Computed values

compound; symmetry; system; functional; remark; result
GdCrO3; Pnma; -; r2SCAN+U and HSE06; -; "strongest infrared line 393 cm-1; strongest infrared line's intensity 715 km/mol; total infrared intensity 4577 km/mol; highest polar longitudinal frequency 713 cm-1"
Cs2RbAg2F7; I4/mmm; -; DFT-r2SCAN; -; energy of formation -2.21 eV per atom
LaNiPdGe2; I-4m2; -; DFT-r2SCAN; -; "interband ε2 (0.5 eV) 52; interband ε2 (0.75 eV) 26; interband ε2 (1 eV) 19; interband ε2 (1.25 eV) 12; interband ε2 (1.5 eV) 11; interband ε2 (2 eV) 12"
Pm-3m LaAlO3(110) on I-42d CuGaS2(110); -; -; r2SCAN+rVV10; -; "work of separation 1.34 J/m²; shortest distance across 1.89 Å; interface dipole -1.30 eV"
Pnma CaZrO3(010) grown on P-6m2 WN(10-12); -; -; r2SCAN+rVV10; "an idealized interface; this method failed its lab check"; "inverse interface capacitance with frozen ions -2.0 m²/F; added equivalent oxide thickness with frozen ions -0.7 Å"
Cu5Ga; Cmmm; (001) in-plane biaxial strain of -1%; PET-OMat-S (machine-learned potential); -; lowest optical phonon at the zone centre (negative if imaginary) 128.2 cm⁻¹
Sb6O5F8; P1; -; r2SCAN+rVV10; -; bulk modulus 18 GPa
Zr2Nb4C3Sb3; C2/c; -; DFT-r2SCAN; -; volume 16.6 Å³ per atom
Sc6IrO12; R-3; (0001) surface plane, outermost layer 3 O, subsurface 3 O and 3 Sc; DFT-r2SCAN; -; moment within spheres of topmost atoms (Ir) 1.10 μB
Ca11Sb10; I4/mmm; -; r2SCAN+rVV10; -; "mean Bader basin volume (Ca) 15.3 Å³; mean Bader basin volume (Sb) 44.8 Å³"
CaCr2F12; P-1; -; r2SCAN+U+rVV10; -; "bulk over shear modulus 1.90; longitudinal sound speed 3.21 km/s; transverse sound speed 1.78 km/s; mean sound speed 1.99 km/s; Debye temperature 252 K; minimum lattice thermal conductivity 0.68 W/(m K)"
Cs2LaTa6O3Br15; P-31c; -; r2SCAN+rVV10; -; "mean Bader basin volume (Cs) 37.1 Å³; mean Bader basin volume (La) 21.3 Å³; mean Bader basin volume (Ta) 14.0 Å³; mean Bader basin volume (O) 13.3 Å³; mean Bader basin volume (Br) 32.1 Å³"
Pnma Sb2S3(101) on R-3m KLaS2(10-11); -; -; r2SCAN+rVV10 with HSE06 band edges; -; "valence offset (film less substrate) 0.82 eV; conduction offset (film less substrate) -0.84 eV"
Pd2AuBi; Fm-3m; (110) surface, ending in Pd2AuBi over Pd2AuBi; DFT-r2SCAN; -; tensile surface stress averaged over directions 2.2 N/m
Ca4Ag2Au; R-3m; -; DFT-r2SCAN; -; "field gradient Vzz (Ag) -1.34 ×10²¹ V/m²; field gradient's asymmetry (Ag) 0.00"
WSi2–AlN(0001) interface; -; -; r2SCAN with HSE06 band edges; this method failed its lab check; "electron barrier 2.99 eV; hole barrier 2.62 eV"
HfO(SO4); Pnma; -; r2SCAN + spin-orbit coupling; -; "valence spin splitting 0.00 meV; valence spin splitting coefficient α 0.00 eV Å; conduction spin splitting 0.00 meV; conduction spin splitting coefficient α 0.00 eV Å"
Cd2Ge2AsP3; C2; under uniaxial strain of +2% in the [100] direction; DFT-HSE06; -; lowest optical phonon at the zone centre (negative if imaginary) 62.56 cm⁻¹
Ta4Se3S5; P3m1; with the lattice vectors of Pd4Se3S5; rVV10; doubtful: a control may not isolate what it is meant to, or may not be quite as described; lowest optical phonon at the zone centre (negative if imaginary) -51.85 cm⁻¹
orthorhombic CaHfO3; Pnma; (001) surface plane, outermost layer 2 O, subsurface O, from the bulk band edges; DFT-r2SCAN; -; surface electron affinity 1.33 eV
YAuSnSe3; Pnma; -; r2SCAN+rVV10 shifted to the HSE06 gap; -; "refractive index at long wavelengths 3.31; electronic permittivity 11.0; refractive index at 589 nm 4.16; birefringence at long wavelengths 0.127; birefringence at 589 nm 0.411; onset of direct absorption at 1 per μm 1.58 eV"
Fr3CmSb2O6; P-3m1; -; r2SCAN shifted to the HSE06 gap; -; "onset of direct absorption at 1 per μm 3.73 eV; computed onset above band gap 0.13 eV; onset of direct absorption at 10 per μm 4.10 eV; direct absorption at 589 nm 0.00 per μm; efficiency of an ideal solar cell 0.5 μm thick by direct absorption 0.4 %"
TeO2; C2/c; point defect F_O; r2SCAN+rVV10 with HSE06 band edges; further charges may be stable; "transition level above valence band (+1/-1) 2.49 eV; transition level below conduction band (+1/-1) 1.28 eV"
SrZn2Al6; P4/mmm; -; DFT-r2SCAN; -; resistivity times mean free path along worst axis 22.4 ×10⁻¹⁶ Ω m²
Y2MnFeO6; P21/c; -; r2SCAN+U; -; energy of formation -2.94 eV per atom
Zr5Bi4; P63/mcm; -; optB88-vdW; doubtful: it includes the strain energy of another functional's geometry; energy of formation -0.29 eV per atom
P-6m2 NbN(10-10) grown on I41/amd HfSiO4(110); -; -; r2SCAN+rVV10; this method failed a lab check: work of separation; work of separation 1.29 J/m²
Li2InAlS2TeSe; P1; -; DFT-PBEsol; doubtful; hole mass (harmonic mean over directions) 1.488 m_e
MoPd2Ge3; Pmc21; -; DFT-r2SCAN; -; "reflectance (450 nm) 49 %; reflectance (550 nm) 49 %; reflectance (633 nm) 51 %; reflectance (650 nm) 51 %"
Ga3ThBr7; Cm; -; r2SCAN+rVV10; -; computed band gap 3.13 eV
Ca3Rh9Sn3Si2; P-62m; -; DFT-r2SCAN; -; "colour CIELAB (L*) 77; colour CIELAB (a*) 0.00; colour CIELAB (b*) 2; colour CIELAB (C*) 2"
MnTa2O6; Pbcn; -; r2SCAN+U; -; net moment 0.00 μB per atom